Calculated properties

With GGA-PBE, we obtain for InAlAsSb (space group R3m, no. 160) a unit cell volume (hexagonal axes) of 356.7 Å³ and a number of atoms in the cell of 12. Calculations on Sr4TaSbN2O6 (space group Amm2, no. 38) with HSE yield a volume of the conventional unit cell of 411.0 Å³ and a number of atoms in the cell of 28.